{"compound": "rhombohedral PbFe₃(PO₄)(SO₄)(OH)₆", "space_group": "R3m, No. 160", "system": "300 K", "method": "r2SCAN+U", "median vg (heat carriers) [km s⁻¹]": 2.0}
{"compound": "trigonal CsKPbF₆", "space_group": "P3m1, No. 156", "method": "vdW-DF3-opt2", "conduction-band effective mass [m0]": 0.92}
{"compound": "tetragonal ordered InAs₀.₂P₀.₈", "space_group": "I-4, No. 82", "method": "G0W0@r2SCAN (with r2SCAN's spin-orbit coupling added)", "smallest direct bandgap in single-shot GW (G₀W₀) with spin–orbit effects [eV]": 1.19, "theoretical offset of the smallest direct gap above the band gap in G0W0 with SOC [eV]": 0.00}
{"compound": "rhombohedral Sc₄CoZnGa₂", "space_group": "R-3m, No. 166", "system": "neutral antisite Ga on the Sc sublattice (14-fold site), relative to the pure elements, supercell of 32 atoms", "method": "DFT (PBEsol)", "formation energy [eV]": 0.85}
{"compound": "rhombohedral AgMnTe₃", "space_group": "R-3, No. 148", "method": "r2SCAN+rVV10", "4d-projected local density of states at the Fermi level per eV per silver atom": 0.16, "3d-projected local density of states at the Fermi level per eV per manganese atom": 0.27, "5s-projected local density of states at the Fermi level per eV per tellurium atom": 0.013, "5p-projected local density of states at the Fermi level per eV per tellurium atom": 0.68}
{"compound": "SrZrF6", "space_group": "Cmme", "system": "Tm on Sr's site", "method": "r2SCAN with HSE06 band edges", "remark": "further charges may be stable", "emission linewidth at 300 K for hole capture by the 0 charge state [eV]": 0.82}
{"compound": "tetragonal BaCu₆Si₂", "space_group": "P4/mmm, No. 123", "method": "DFT (r2SCAN)", "mean Ba Bader volume [Å³]": 26.6, "mean Cu Bader volume [Å³]": 13.4, "mean Si Bader volume [Å³]": 21.4}
{"compound": "monoclinic RbBeH₃", "space_group": "P2₁/c, No. 14", "method": "DFT (r2SCAN)", "electron effective mass along [010] [m0]": 0.41, "effective mass of electrons along the crystallographic c axis [m0]": 1.3, "electron effective mass perpendicular to the bc plane [m0]": 7.1}
{"compound": "alpha-Na₂MgPb (10-11) surface", "system": "Na termination above NaMg", "method": "DFT (r2SCAN)", "work function Φ [eV]": 2.69}
{"compound": "hexagonal Ti₄In₃", "space_group": "P6₃/m, No. 176", "method": "DFT (r2SCAN)", "n(Ti 3d) per atom summed over filled states": 2.9, "occupied Ti 3d band center relative to the Fermi level [eV]": -1.12, "n(In 5s) per atom summed over filled states": 1.1, "occupied In 5s band center relative to the Fermi level [eV]": -6.06, "n(In 5p) per atom summed over filled states": 2.4, "occupied In 5p band center relative to the Fermi level [eV]": -2.93}
{"compound": "27R-SiC", "space_group": "R3m", "system": "Si vacancy, site 3a at 0 0 0.44", "method": "r2SCAN with HSE06 band edges", "number of unpaired electrons in the +2 charge state": 0.00, "number of unpaired electrons in the +1 charge state": 1, "number of unpaired electrons in the -1 charge state": 3, "number of unpaired electrons in the -2 charge state": 2}
{"compound": "tetragonal UP₂S₆", "space_group": "P4₂/m, No. 84", "system": "600 K", "method": "r2SCAN+rVV10", "100 × F_cubic/F_harmonic at classical thermal displacements": 22, "percentage contribution of four-phonon processes to the scattering of heat-carrying phonons": 18, "wave-like tunneling share of κL in percent": 13}
{"compound": "L12 Ni₃Ge", "space_group": "Pm-3m, No. 221", "system": "600 K", "method": "DFT (r2SCAN)", "remark": "metallic, and in good metals electrons carry most of the heat; by r2SCAN, their part is 19 W/(m K) at 300 K; the lattice part leaves out scattering by electrons, so may be too high", "lattice thermal conductivity κL [W/m-K]": 5.7, "isotopically pure lattice thermal conductivity [W/m-K]": 5.8, "lattice thermal conductivity κL for 100 nm grains [W/m-K]": 5.0, "phononic thermal diffusivity [mm²/s]": 1.5, "volumetric heat capacity at constant volume [MJ/(m³ K)]": 3.68, "heat-capacity-weighted relative anharmonic linewidth (% of phonon frequency)": 3.4}
{"compound": "ScRu2B3", "space_group": "Cmcm", "method": "DFT (r2SCAN)", "zz component of the Sc electric-field-gradient tensor in its principal axis system [×10²¹ V/m²]": 1.73, "scandium electric field gradient (EFG) asymmetry parameter": 0.05, "absolute value of the nuclear quadrupole coupling constant of scandium [MHz]": 9.22, "max. NQR freq. (Sc) [MHz]": 1.98}
{"compound": "Ba2MgGa3Ge4", "space_group": "P-4m2", "method": "DFT (r2SCAN)", "L* (CIELAB colour)": 77, "CIE a*": -1, "b* (CIELAB color)": -3, "CIE 1976 a,b chroma": 3}
{"compound": "monoclinic Ni₄OsTa₃Te₄ (0 0 1) surface", "space_group": "P2/m, No. 10", "system": "spin-paired calculation", "method": "r2SCAN+rVV10", "surface energy γ [J/m2]": 0.20}
{"compound": "monoclinic ordered AgInTe₁.₅S₀.₅", "space_group": "C2, No. 5", "method": "DD-r2SCANH with spin-orbit coupling", "difference between the lowest direct and fundamental band gaps (E_dir − Eg) in DD-r2SCANH [eV]": 0.00}
{"compound": "hexagonal ZrPt₃Si₂", "space_group": "P6/mmm, No. 191", "method": "DFT (PBEsol)", "E_form [eV/atom]": -0.67}
{"compound": "CaY4BiSe4", "space_group": "I4/m", "method": "r2SCAN+rVV10", "polarization-dependent reflectance difference (555 nm) [points]": 5}
{"compound": "Ti3Cu4", "space_group": "I4/mmm", "system": "+1% uniaxial strain along [001], other dimensions held", "method": "DFT (r2SCAN)", "net spin moment [μB per atom]": 0.06}
{"compound": "cubic Na₃TeF", "space_group": "Pm-3m, No. 221", "method": "HLE16", "relative permittivity εr (electronic contribution, averaged over directions)": 3.207, "polarization-averaged long-wavelength refractive index": 1.791, "Δn (ne − no)": 0.000}
{"compound": "hexagonal SrLa₅Sn₃", "space_group": "P6₃/mcm, No. 193", "method": "DFT (r2SCAN)", "N(EF) [per eV per atom]": 0.53}
{"compound": "In0.9375Ga0.0625As/In0.25Al0.75As0.25Sb0.75 on In0.875Al0.125As(110)", "method": "HSE06 + spin-orbit coupling", "CBO (In₀.₂₅Al₀.₇₅As₀.₂₅Sb₀.₇₅ − In₀.₉₃₇₅Ga₀.₀₆₂₅As) [eV]": 1.21, "VBO (In₀.₉₃₇₅Ga₀.₀₆₂₅As − In₀.₂₅Al₀.₇₅As₀.₂₅Sb₀.₇₅) [eV]": -0.286, "theoretical energy gap of In₀.₉₃₇₅Ga₀.₀₆₂₅As [eV]": 0.333, "theoretical energy gap of In₀.₂₅Al₀.₇₅As₀.₂₅Sb₀.₇₅ [eV]": 1.26}
{"compound": "tetragonal SrAcGaO₄", "space_group": "I4mm, No. 107", "method": "TASK", "theoretical energy gap [eV]": 5.03}